Simulation summary

tetragonal niobium vanadium oxide (NbVO4) (I4_1md, No. 109)
functional: GGA-PBE
crystallographic density Dx: 5.17 g/cm3
E_compound − E_competing phases: 12 meV atom⁻¹
energy of cohesion: 6.64 eV atom⁻¹
electronic density of states at the Fermi level N(EF): 0.42 per eV per atom

orthorhombic GaCuGe2As4 (Pmn2_1, No. 31)
functional: r²SCAN
crystallographic density Dx: 5.43 g/cm3
E_compound − E_competing phases: 16 meV atom⁻¹
energy of cohesion: 3.39 eV atom⁻¹
electronic density of states at the Fermi level N(EF): 0.02 per eV per atom

KCuNiF6 (R-3m)
functional: r²SCAN+U
crystallographic density Dx: 3.93 g/cm3
E_compound − E_competing phases: 16 meV atom⁻¹

monoclinic potassium chromium trifluoride
functional: r²SCAN+U
crystallographic density Dx: 3.38 g/cm3
E_compound − E_competing phases: 43 meV atom⁻¹

rhombohedral intermetallic Gd2Co3Ga (R-3m, No. 166)
functional: r²SCAN
crystallographic density Dx: 9.63 g/cm3
energy of cohesion: 4.29 eV atom⁻¹

orthorhombic magnesium azide (Ama2, No. 40)
functional: r²SCAN
crystallographic density Dx: 1.28 g/cm3
E_compound − E_competing phases: 316 meV atom⁻¹
energy of cohesion: 4.26 eV atom⁻¹

cubic cesium yttrium copper bromide (Cs2YCuBr6) (Fm-3m, No. 225)
functional: r²SCAN
crystallographic density Dx: 4.51 g/cm3
E_compound − E_competing phases: 32 meV atom⁻¹
energy of cohesion: 3.51 eV atom⁻¹

trigonal calcium zinc nitride (CaZn2N2) (P-3m1, No. 164)
functional: r²SCAN
crystallographic density Dx: 5.39 g/cm3
E_compound − E_competing phases: -95 meV atom⁻¹
energy of cohesion: 3.47 eV atom⁻¹

hexagonal intermetallic SrCaPb (P-62m, No. 189), NM calculation
functional: r²SCAN
crystallographic density Dx: 5.17 g/cm3
energy of cohesion: 2.96 eV atom⁻¹

CsAuAsSe3 (C2/m)
functional: r²SCAN+rVV10
crystallographic density Dx: 5.79 g/cm3
E_compound − E_competing phases: 25 meV atom⁻¹
energy of cohesion: 3.14 eV atom⁻¹

CsRhS2 (R-3m)
functional: r²SCAN
crystallographic density Dx: 5.55 g/cm3
E_compound − E_competing phases: 17 meV atom⁻¹
energy of cohesion: 3.88 eV atom⁻¹

trigonal Tl2ZrP2O8 (P-3, No. 147)
functional: r²SCAN
crystallographic density Dx: 5.19 g/cm3
E_compound − E_competing phases: 16 meV atom⁻¹
energy of cohesion: 5.49 eV atom⁻¹

orthorhombic Zr3SiN (Cmcm, No. 63)
functional: r²SCAN
crystallographic density Dx: 6.31 g/cm3
E_compound − E_competing phases: -28 meV atom⁻¹
energy of cohesion: 6.61 eV atom⁻¹
electronic density of states at the Fermi level N(EF): 0.43 per eV per atom

monoclinic thallium zirconium tin sulfide (Tl2ZrSnS4) (C2/c, No. 15)
functional: r²SCAN
crystallographic density Dx: 6.12 g/cm3
E_compound − E_competing phases: 8 meV atom⁻¹
energy of cohesion: 4.12 eV atom⁻¹

tetragonal cesium tetrabromopalladate(II) (P4/mmm, No. 123)
functional: r²SCAN+rVV10
crystallographic density Dx: 4.03 g/cm3
E_compound − E_competing phases: 21 meV atom⁻¹
energy of cohesion: 3.07 eV atom⁻¹

monoclinic nickel metavanadate (C2/m, No. 12)
functional: r²SCAN+U
crystallographic density Dx: 4.29 g/cm3